First-principles data

NbV5Sn2 [#115] was studied in r²SCAN, where its plasma energy ħω_p equals 1.40 eV, its RMS Fermi velocity equals 1.24 ×10⁵ m/s, its lowest Drude plasma frequency equals 1.32 eV and its ω_p,max equals 1.54 eV. Sr3Pd2Cu2Ge4 [#71] was studied in r²SCAN, where its plasma energy ħω_p equals 3.64 eV, its RMS Fermi velocity equals 4.65 ×10⁵ m/s, its ρ_0λ product equals 18.5 ×10⁻¹⁶ Ω m², its lowest Drude plasma frequency equals 1.86 eV, its ω_p,max equals 4.41 eV and its product of resistivity and electron mean free path along the most favourable axis equals 13.0 ×10⁻¹⁶ Ω m². Zr6BBi2 [#189] was studied in r²SCAN, where its plasma energy ħω_p equals 1.88 eV, its RMS Fermi velocity equals 2.90 ×10⁵ m/s, its ρ_0λ product equals 44.0 ×10⁻¹⁶ Ω m², its lowest Drude plasma frequency equals 1.15 eV, its ω_p,max equals 2.82 eV and its product of resistivity and electron mean free path along the most favourable axis equals 19.6 ×10⁻¹⁶ Ω m². Within r²SCAN, ordered YSe0.5S0.5 [#160] is found to have a plasma energy ħω_p of 1.26 eV, an RMS Fermi velocity of 3.46 ×10⁵ m/s, a ρ_0λ product of 113 ×10⁻¹⁶ Ω m², a lowest Drude plasma frequency of 1.01 eV, an ω_p,max of 1.37 eV and a product of resistivity and electron mean free path along the most favourable axis of 95.9 ×10⁻¹⁶ Ω m². Within r²SCAN+rVV10, Ag5InTe6 [#12] is found to have a plasma energy ħω_p of 3.58 eV, an RMS Fermi velocity of 5.49 ×10⁵ m/s, a ρ_0λ product of 22.6 ×10⁻¹⁶ Ω m², a lowest Drude plasma frequency of 3.22 eV, an ω_p,max of 3.85 eV and a product of resistivity and electron mean free path along the most favourable axis of 20.1 ×10⁻¹⁶ Ω m². Fe6Ga [#166] was studied in r²SCAN, where its plasma energy ħω_p equals 5.29 eV, its RMS Fermi velocity equals 5.34 ×10⁵ m/s, its ρ_0λ product equals 12.0 ×10⁻¹⁶ Ω m², its lowest Drude plasma frequency equals 4.88 eV, its ω_p,max equals 5.48 eV and its product of resistivity and electron mean free path along the most favourable axis equals 11.8 ×10⁻¹⁶ Ω m². Within r²SCAN, Ba5Pt [#51] is found to have a plasma energy ħω_p of 1.66 eV, an RMS Fermi velocity of 2.50 ×10⁵ m/s, a ρ_0λ product of 48.8 ×10⁻¹⁶ Ω m², a lowest Drude plasma frequency of 1.06 eV, an ω_p,max of 2.12 eV and a product of resistivity and electron mean free path along the most favourable axis of 31.8 ×10⁻¹⁶ Ω m². Within r²SCAN, ScFe12 [#139] is found to have a plasma energy ħω_p of 3.90 eV, an RMS Fermi velocity of 3.91 ×10⁵ m/s, a ρ_0λ product of 16.0 ×10⁻¹⁶ Ω m², a lowest Drude plasma frequency of 3.79 eV, an ω_p,max of 4.13 eV and a product of resistivity and electron mean free path along the most favourable axis of 12.9 ×10⁻¹⁶ Ω m². YRh2PtB [#123] was studied in r²SCAN, where its plasma energy ħω_p equals 1.68 eV, its RMS Fermi velocity equals 6.48 ×10⁵ m/s, its ρ_0λ product equals 118 ×10⁻¹⁶ Ω m², its lowest Drude plasma frequency equals 1.27 eV, its ω_p,max equals 1.85 eV and its product of resistivity and electron mean free path along the most favourable axis equals 99.2 ×10⁻¹⁶ Ω m². CaYS2 [#123] was studied in r²SCAN, where its plasma energy ħω_p equals 4.92 eV, its RMS Fermi velocity equals 8.57 ×10⁵ m/s, its ρ_0λ product equals 17.7 ×10⁻¹⁶ Ω m², its lowest Drude plasma frequency equals 4.74 eV, its ω_p,max equals 5.01 eV and its product of resistivity and electron mean free path along the most favourable axis equals 17.2 ×10⁻¹⁶ Ω m². SrPd3Si2 [#74] was studied in r²SCAN, where its plasma energy ħω_p equals 3.47 eV, its RMS Fermi velocity equals 4.08 ×10⁵ m/s, its ρ_0λ product equals 18.3 ×10⁻¹⁶ Ω m², its lowest Drude plasma frequency equals 3.10 eV, its ω_p,max equals 4.08 eV and its product of resistivity and electron mean free path along the most favourable axis equals 14.2 ×10⁻¹⁶ Ω m². LaCoC2 [#76] was studied in r²SCAN, where its plasma energy ħω_p equals 0.29 eV, its RMS Fermi velocity equals 1.07 ×10⁵ m/s, its ρ_0λ product equals 679 ×10⁻¹⁶ Ω m², its lowest Drude plasma frequency equals 0.21 eV, its ω_p,max equals 0.32 eV and its product of resistivity and electron mean free path along the most favourable axis equals 570 ×10⁻¹⁶ Ω m².